Calculations on ScIn3O6 (R3) with r²SCAN+rVV10 yield a magnetic moment of 0.00 μB/formula unit. Calculations on elpasolite-type Cs₂AgInF₆ with r2SCAN meta-GGA yield a total magnetic moment per formula unit of 0.00 μB. With r²SCAN+U, we obtain for Cu3MgV4O14 (P1) (remark: the magnetic order is undecided) a total spin moment of 1.00 μB/formula unit. Calculations on Co₂WReO₈ (P2, no. 3) with DFT (PBE) (remark: another spin order may be lower) yield a magnetic moment of 5.00 μB per formula unit. Calculations on Ca₂FeOsO₆ (P2₁/m, no. 11) with r2SCAN meta-GGA yield a net magnetic moment of 0.00 μB per formula unit. With r2SCAN meta-GGA, we obtain for Nb₄MnRuIr₆ (C2/m, no. 12) (remark: another spin order may be lower) a magnetic moment of 2.09 μB per formula unit. With r2SCAN meta-GGA, we obtain for Y₅Rh₃ (P6₃/mcm, no. 193) a net magnetic moment of 0.00 μB/formula unit. Calculations on AlGe (P21/c) with r2SCAN meta-GGA yield a total spin moment per formula unit of 0.00 μB. Calculations on WMoCo (P3m1, no. 156) with mBEEF (remark: another spin order may be lower) yield a net magnetic moment of 1.61 μB/formula unit. Calculations on MnIO4 (Pnma) with PBE+U (remark: another spin order may be lower) yield a total spin moment per formula unit of 4.00 μB. Calculations on Zr₄TiFe₅ (P4/mmm, no. 123) with r2SCAN meta-GGA yield a net moment per formula unit of 4.11 μB. With r2SCAN meta-GGA, we obtain for GdFeO3-type SRO a magnetic moment of 2.0 μB per formula unit. Calculations on BaZn₂BiAs (Pnma, no. 62) with r²SCAN+D3 yield a total magnetic moment per formula unit of 0.00 μB. With HSE06 hybrid DFT, we obtain for cubic BTO a net moment per formula unit of 0.00 μB. Calculations on TbRu₂B₂ (I4/mmm, no. 139) with vdW-DF-cx+U (remark: another spin order may be lower) yield a magnetic moment per formula unit of 6.11 μB. Calculations on V₂OBr₂ (P-3m1, no. 164) with r²SCAN+rVV10 yield a total spin moment of 0.00 μB/formula unit.